Computed values

Formula & Symmetry & Theory & Remark & Result \\
\hline
YNiAl5Si & R3m, rhombohedral & DFT-PBE & - & cell volume V (hexagonal axes) 455.3 Å³; number of atoms in the cell 24 \\
PrRuO4 & P2_1/c, monoclinic & r2SCAN+U & - & cell volume V (Z = 4) 309.6 Å³ \\
Te4O6ClF3 & P1, triclinic & r2SCAN+D3(BJ) & - & cell volume V 218.1 Å³; number of formula units Z 1 \\
rock-salt TaC & Fm-3m & hybrid DFT (HSE06) & - & cell volume V (Z = 4) 88.08 Å³ \\
VPd3 & Pm-3m, cubic & SevenNet-l3i5 (machine-learned potential) & not the ground state & cell volume V 59.61 Å³; number of atoms in the cell 4 \\
SrCuIrGe2 & I-4m2, tetragonal & DFT (r2SCAN) & - & cell volume V (10 atoms) 189.4 Å³ \\
BaNb2Co2As4 & P-6m2 & DFT (r2SCAN) & - & cell volume V 181.3 Å³; number of atoms in the cell 9; volume per atom 20.14 Å³ \\
Ga6NP5 & P3m1, trigonal & GFN1-xTB (tight binding) & - & cell volume V 252.4 Å³; number of formula units Z 1 \\